First-principles data

Compound  Space group  Method  Bulk elastic modulus [GPa]
ZnCdMg2Te4  P-42m  r²SCAN+rVV10  43